Calculations on the V_S defect in 2H-MoS2 in P63/mmc, no. 194 with DD-RSH-CAM (remark: The perfect crystal gains by a distortion that a defect or a carrier set off in another calculation, so it is probably unstable at 0 K, and these numbers are for the undistorted form) yield a zero-phonon line energy E_ZPL for capture of a hole by the defect with charge -1 of 0.82 eV, a lattice reorganization energy λ (h⁺ capture, initial q = -1) of 0.08 eV, an emission peak energy for radiative hole capture in charge state -1 of 0.74 eV and a PL FWHM (300 K, hole capture, initial charge -1) of 0.15 eV.
With DFT (r2SCAN), we obtain for the (110) surface of WAl in Fd-3m a work function of 4.73 eV.
Calculations on hole transport in elpasolite Rb2NaYF6 with HSE06 with spin–orbit coupling (remark: The holes are so heavy that they may hop rather than move in bands, which the calculation assumes) yield a largest ratio of power factor to scattering time at room temperature of 27 ×10¹⁰ W/(m K² s), a largest ratio of power factor to scattering time at 600 K of 29 ×10¹⁰ W/(m K² s) and a largest ratio of power factor to scattering time at 900 K of 26 ×10¹⁰ W/(m K² s).
Calculations on the ZrIr3/β-Ga2O3(100) interface with r2SCAN with HSE06 band edges (remark: this method failed its lab check) yield an E_c − E_F at the interface of 0.30 eV and an E_F − E_v at the interface of 3.89 eV.